Simulation summary

Cd2SnS4 [I-42m] / HSE / computed VBM–CBM gap: 2.67 eV
HgZn3SeTe3 [Pmm2], +3.38% shear deformation between [100] and [010] / r²SCAN / computed VBM–CBM gap: 0.80 eV
Ra3MoO6 [Fm-3m] / DD-r²SCANH with spin-orbit coupling / computed VBM–CBM gap: 3.89 eV
SrCu2Si [Cmcm] / HSE / computed VBM–CBM gap: 0.00 eV
MnSn2SbO8 [Cmmm] / HSE / computed VBM–CBM gap: 2.47 eV
TlGaO2 [C2] / DD-RSH-CAM with spin-orbit coupling / computed VBM–CBM gap: 3.35 eV
NiAg4Al5 [P3m1] / v2-sregTM / computed VBM–CBM gap: 0.00 eV
Cs3Au2Br [Immm] / HSE / computed VBM–CBM gap: 3.10 eV
LaNiPH2 [P63/mmc] / HSE / computed VBM–CBM gap: 0.00 eV
CaSn2O3 [Pnma] / G0W0 with spin-orbit coupling / computed VBM–CBM gap: 2.71 eV
Ga4AlAs3Sb2 [R3m] / HSE / computed VBM–CBM gap: 0.34 eV
NaCa2ReN4 [Pmn2_1] / HSE / computed VBM–CBM gap: 3.85 eV
MgCr4Se8 [F-43m] / HSE / computed VBM–CBM gap: 0.00 eV
Y27SbN26 [Fm-3m] / HSE / computed VBM–CBM gap: 0.52 eV
Ti2MoAu [Fm-3m] / HSE / computed VBM–CBM gap: 0.00 eV
IrPt2PdSi4 [Pm], -1% biaxial strain in the (010) plane / GGA-PBEsol / computed VBM–CBM gap: 0.00 eV
Sr2AgZnN [P21/m] / r²SCAN / computed VBM–CBM gap: 0.00 eV
C9H3Cl2NO2S [C2/c], at 1.5 GPa / HSE06+D3 / computed VBM–CBM gap: 3.68 eV
hexagonal YAlO3 [P63/mmc], on the r2SCAN structure / B3LYP / computed VBM–CBM gap: 5.83 eV
GaAlBP3 [P3m1], +0.75% (0001) biaxial strain / evGW0@r²SCAN / computed VBM–CBM gap: 1.93 eV
Tb(CN2)F [Cmcm] / HSE (remark: 4f levels left out) / computed VBM–CBM gap: 4.06 eV
ordered Ga0.75Al0.25Sb [Amm2] / HSE / computed VBM–CBM gap: 0.88 eV
CoNiAgSb4 [C2/m], +1% (010) biaxial strain / r²SCAN+SOC / computed VBM–CBM gap: 0.00 eV
copper hydride (CuH) [P6_3mc] / HSE / computed VBM–CBM gap: 1.49 eV
LaFeSe3 [Pnma], opposite spins on successive (110) layers / r²SCAN / computed VBM–CBM gap: 0.30 eV
potassium aurate (KAuO2) [Cmcm], -1.5% (001) biaxial strain / optPBE-vdW / computed VBM–CBM gap: 1.33 eV
tantalum pentoxide (Ta2O5) [Pmmn], +2% strain along [001], no Poisson relaxation / HSE / computed VBM–CBM gap: 4.09 eV [measured: unstrained Ta2O5 (phase not stated): band gap = 4.0 eV]
ordered Ge0.5Sn0.5 [Pmna], in the SiSn lattice / HSE / computed VBM–CBM gap: 0.00 eV
K5H3F2 [C2/m] / PBEsol+D3 / computed VBM–CBM gap: 3.82 eV
Bi3(TeO6)(BO3) [P6_3] / HSE06, corrected for spin-orbit coupling / computed VBM–CBM gap: 3.68 eV
Ra2YMoO6 [Fm-3m], -0.75% (001) biaxial strain / HSE / computed VBM–CBM gap: 0.00 eV
K2PbUBr8 [P2/m] / HSE / computed VBM–CBM gap: 2.55 eV